When Li7Si2 (Pbam) is measured, the density is 1.292 g/cm³. We ran r²SCAN on Li7Si2 in R-3m and found that its theoretical density is 1.35 g/cm^3, its energy above the lowest-energy combination of other phases is 72 meV/atom, its cohesive energy (E_coh) is 2.45 eV per atom and its DOS(E_F) is 0.19 per eV per atom.

When SnSe (Pnma) is measured, the density is 6.179 g/cm³ (273 K) and the cohesive energy is 619 kJ/mol (heats of formation). When trigonal tin(II) selenide in P-3m1 is calculated with r²SCAN+rVV10, the theoretical density is 5.41 g/cm^3, the energy above the lowest-energy combination of other phases is 104 meV/atom, the cohesive energy (E_coh) is 3.46 eV per atom and the DOS(E_F) is 0.08 per eV per atom.

When tetragonal Hg2SnCl4 in I4/m is calculated with r²SCAN+rVV10, the theoretical density is 5.52 g/cm^3 and the cohesive energy (E_coh) is 2.21 eV per atom.

We ran r²SCAN+U+rVV10 on monoclinic PdTiCl6 in C2 (no spin) and found that its theoretical density is 3.16 g/cm^3.

We ran r²SCAN+U on Ruddlesden-Popper Sr3Mn2O7 and found that its theoretical density is 5.56 g/cm^3 and its energy above the lowest-energy combination of other phases is 13 meV/atom.

When NbFe4Al5 in C2/m is calculated with PBEsol, the theoretical density is 5.99 g/cm^3 and the DOS(E_F) is 0.04 per eV per atom.

We ran r²SCAN on tetragonal RbCr4O8 in I4/m and found that its theoretical density is 4.93 g/cm^3, its energy above the lowest-energy combination of other phases is 10 meV/atom, its cohesive energy (E_coh) is 5.14 eV per atom and its DOS(E_F) is 0.23 per eV per atom.

We ran r²SCAN on Sr2BeSi2O7 in P-421m and found that its theoretical density is 3.90 g/cm^3, its energy above the lowest-energy combination of other phases is 2 meV/atom and its cohesive energy (E_coh) is 6.27 eV per atom.

We ran r²SCAN on tetragonal MgPbS2 in P4/mmm and found that its theoretical density is 5.379 g/cm^3, its avg. NN distance r_NN is 2.834 Å, its average distance between Pb and its 6 nearest neighbours is 2.836 Å and its average distance between Mg and its 6 nearest neighbours is 2.836 Å.

We ran r²SCAN on triclinic Li3CuSbO5 in P-1 and found that its theoretical density is 4.97 g/cm^3, its energy above the lowest-energy combination of other phases is 42 meV/atom and its cohesive energy (E_coh) is 4.27 eV per atom.

When tetragonal MgZn2P2 in P4_2/nmc is calculated with r²SCAN+rVV10, the theoretical density is 3.72 g/cm^3, the energy above the lowest-energy combination of other phases is 58 meV/atom and the cohesive energy (E_coh) is 2.88 eV per atom.

We ran r²SCAN on orthorhombic HfMnAs2 in Pnnm and found that its theoretical density is 8.11 g/cm^3, its energy above the lowest-energy combination of other phases is 57 meV/atom, its cohesive energy (E_coh) is 4.61 eV per atom and its DOS(E_F) is 0.38 per eV per atom.

When BiSbO2I2 in Cm is calculated with r²SCAN+rVV10, the theoretical density is 6.94 g/cm^3, the energy above the lowest-energy combination of other phases is 34 meV/atom and the cohesive energy (E_coh) is 3.34 eV per atom.

We ran r²SCAN+rVV10 on VN2Cl2 in Immm and found that its theoretical density is 2.66 g/cm^3, its energy above the lowest-energy combination of other phases is 7 meV/atom and its cohesive energy (E_coh) is 4.53 eV per atom.

We ran r²SCAN on tetragonal Fe3GeN in P-4m2 and found that its theoretical density is 7.35 g/cm^3, its energy above the lowest-energy combination of other phases is 112 meV/atom, its cohesive energy (E_coh) is 4.52 eV per atom and its DOS(E_F) is 0.46 per eV per atom.

We ran r²SCAN+U on triclinic VBrCl2 in P-1 and found that its theoretical density is 3.20 g/cm^3 and its energy above the lowest-energy combination of other phases is 0 meV/atom.

Experimentally, Hf2S (P63/mmc) has a density of 11 g/cm³ (x-ray). When hexagonal dihafnium sulfide in P6_3/mmc is calculated with HSE06+D3, the theoretical density is 11.75 g/cm^3 and the energy above the lowest-energy combination of other phases is 137 meV/atom.

When hexagonal ScAl3C3 in P6_3/mmc is calculated with r²SCAN+rVV10, the theoretical density is 3.33 g/cm^3 and the cohesive energy (E_coh) is 6.02 eV per atom.

We ran r²SCAN on tetragonal NaAlSn2P4 in I-4 and found that its theoretical density is 3.45 g/cm^3, its energy above the lowest-energy combination of other phases is 128 meV/atom and its cohesive energy (E_coh) is 3.34 eV per atom.

When hexagonal CrRhAs in P-62m is calculated with PBE, the theoretical density is 8.52 g/cm^3, the energy above the lowest-energy combination of other phases is 65 meV/atom, the cohesive energy (E_coh) is 4.53 eV per atom and the DOS(E_F) is 0.79 per eV per atom.

We ran r²SCAN+U on tetragonal Sr2FeSnO6 in I4/m and found that its theoretical density is 5.96 g/cm^3, its energy above the lowest-energy combination of other phases is 52 meV/atom and its DOS(E_F) is 0.02 per eV per atom.

In the lab, HfAl (Cmcm) shows a density of 9.042 g/cm³ (X-ray). We ran r²SCAN on CrB-type HfAl in Cmcm and found that its theoretical density is 9.09 g/cm^3, its energy above the lowest-energy combination of other phases is 20 meV/atom, its cohesive energy (E_coh) is 5.43 eV per atom and its DOS(E_F) is 0.51 per eV per atom.

We ran r²SCAN on cubic Laves phase ZrNi2 and found that its theoretical density is 8.39 g/cm^3, its energy above the lowest-energy combination of other phases is 56 meV/atom, its cohesive energy (E_coh) is 5.39 eV per atom and its DOS(E_F) is 0.97 per eV per atom.

We ran PBE on LaSn in Pm-3m and found that its theoretical density is 6.84 g/cm^3, its energy above the lowest-energy combination of other phases is 162 meV/atom, its cohesive energy (E_coh) is 4.35 eV per atom and its DOS(E_F) is 1.55 per eV per atom.

As measured, MgO2H2 (P-3m1) has a density of 2.4 g/cm³ (293 K). When MgO2H2 in I41/amd is calculated with vdW-DF-cx, the theoretical density is 2.97 g/cm^3.

We ran r²SCAN+U+rVV10 on tetragonal W2Cl7 in P4_2/mmc and found that its theoretical density is 4.17 g/cm^3 and its energy above the lowest-energy combination of other phases is 82 meV/atom.

We ran r²SCAN on hexagonal Gd2RhAs2 in P6_3/mmc and found that its theoretical density is 8.39 g/cm^3, its cohesive energy (E_coh) is 5.20 eV per atom and its DOS(E_F) is 0.55 per eV per atom.

We ran r²SCAN+rVV10 on rhombohedral potassium tricyanomethide in R3m and found that its theoretical density is 2.20 g/cm^3, its energy above the lowest-energy combination of other phases is 129 meV/atom and its cohesive energy (E_coh) is 5.85 eV per atom.

When tetragonal Mn3CuAg in P4/nmm is calculated with r²SCAN, the theoretical density is 7.59 g/cm^3, the cohesive energy (E_coh) is 3.27 eV per atom and the DOS(E_F) is 0.50 per eV per atom.

We ran r²SCAN+rVV10 on C6P2O5 in C2 and found that its theoretical density is 2.28 g/cm^3, its energy above the lowest-energy combination of other phases is 78 meV/atom and its cohesive energy (E_coh) is 6.29 eV per atom.

We ran PBE on tetragonal NaMg2MnO4 in P4/mbm and found that its theoretical density is 3.90 g/cm^3, its energy above the lowest-energy combination of other phases is 213 meV/atom, its cohesive energy (E_coh) is 4.55 eV per atom and its DOS(E_F) is 0.09 per eV per atom.

We ran r²SCAN on Rb2SbF5 in Cmcm and found that its theoretical density is 4.32 g/cm^3, its energy above the lowest-energy combination of other phases is -57 meV/atom and its cohesive energy (E_coh) is 3.88 eV per atom.